Computed values

compound  space group  system  functional  result
V<sub>3</sub>Te  Pm-3n, no. 223  -  DFT-r2SCAN  density of states within about 0.2 eV of the Fermi energy 0.625 states/eV per atom; isotropic shear modulus μ (Hill approximation) 106.2 GPa; Hill Young's modulus E<sub>H</sub> 268.7 GPa; elastic constant C<sub>11</sub> 365.2 GPa; elastic constant C<sub>12</sub> 103.5 GPa; elastic constant C<sub>44</sub> 92.30 GPa
Sr<sub>2</sub>In  I4/mmm, no. 139  -  DFT-HSE06  density of states within about 0.2 eV of the Fermi energy 0.693 states/eV per atom; mean carrier speed at the Fermi energy 5.506 10⁵ m/s
Hg<sub>3</sub>SnSeTe<sub>3</sub>  R3m, no. 160  -  DFT-HSE06  density of states within about 0.2 eV of the Fermi energy 0.300 states/eV per atom
Ga<sub>2</sub>In<sub>2</sub>As<sub>3</sub>Sb  P3m1, no. 156  -  AM05  density of states within about 0.2 eV of the Fermi energy 0.033 states/eV per atom
CaLi<sub>2</sub>  Fd-3m, no. 227  -  DFT-PBEsol  density of states within about 0.2 eV of the Fermi energy 0.811 states/eV per atom; direction-averaged Drude plasma frequency 5.214 eV; (ρλ)_avg over directions 11.05 10⁻¹⁶ Ω m²
HfAu<sub>2</sub>Zn  P4/mmm, no. 123  -  DFT-r2SCAN  density of states within about 0.2 eV of the Fermi energy 0.588 states/eV per atom; mean carrier speed at the Fermi energy 6.225 10⁵ m/s; direction-averaged Drude plasma frequency 6.581 eV; unscreened plasma energy in the basal plane 7.069 eV; (ρλ)_avg over directions 8.785 10⁻¹⁶ Ω m²; basal-plane ρλ 7.321 10⁻¹⁶ Ω m²
WNb<sub>2</sub>S<sub>4</sub>Se<sub>2</sub>  P3m1, no. 156  -  mBEEF  density of states within about 0.2 eV of the Fermi energy 0.668 states/eV per atom
TiMo2Cu  F-43m  -  vdW-DF-cx  density of states within about 0.2 eV of the Fermi energy 1.143 states/eV per atom; mean carrier speed at the Fermi energy 2.432 10⁵ m/s
Hf<sub>2</sub>Se<sub>3</sub>Te  P3m1, no. 156  -1.5% uniaxial strain along [1-100]  DFT-r2SCAN  density of states within about 0.2 eV of the Fermi energy 0.149 states/eV per atom
Ag5Cu4  I4/mmm  -  r2SCAN+rVV10+SOC  density of states within about 0.2 eV of the Fermi energy 0.270 states/eV per atom
Ti<sub>3</sub>Ir<sub>2</sub>Ge<sub>3</sub>  P-62m, no. 189  -  v2-sregTM  density of states within about 0.2 eV of the Fermi energy 0.716 states/eV per atom
LaRuIrAsP  C222, no. 21  -  DFT-r2SCAN  density of states within about 0.2 eV of the Fermi energy 0.407 states/eV per atom